AlGaO₃ (R3c); SevenNet-l3i5 (machine-learned potential); cell volume (hexagonal axes, Z = 6): 281.3 Å³
zinc(II) oxide (ZnO) (I4/m); GGA-PBEsol; cell volume: 224.3 Å³; number of atoms in the cell: 16
ordered K₂.₅Li₀.₅As (P6₃/mmc); r²SCAN+rVV10; cell volume: 546.6 Å³; number of atoms in the cell: 16
niobium(V) oxide (Nb₂O₅) (Pmmn); r²SCAN; cell volume: 196.1 Å³; number of atoms in the cell: 14
AuGaTe₂ (I4/mcm); GGA-PBEsol; cell volume: 371.3 Å³; number of atoms in the cell: 16
Y2ScCu3 (P4/mmm); GGA-PBEsol; cell volume (6 atoms): 113.1 Å³
At₃BrHf₄N₄ (Fmm2); HSE06+D3(BJ); cell volume: 1113 Å³; number of formula units Z: 4
LaAuZnAs2 (P3m1); r²SCAN+D3(BJ)-ATM; cell volume (5 atoms): 112.3 Å³; volume per atom: 22.47 Å³
AgAlPbSe₄ (I4̄); HSE; cell volume: 399.7 Å³; number of atoms in the cell: 14
Al₆InP₄Sb₃ (Cm); r²SCAN; cell volume (Z = 2): 689.4 Å³; volume per atom: 24.62 Å³
BO₅TiY (C2/c); r²SCAN; cell volume (32 atoms): 328.0 Å³
As₅Mo₆P (P6̄2m); MS0; cell volume: 187.0 Å³; number of formula units Z: 1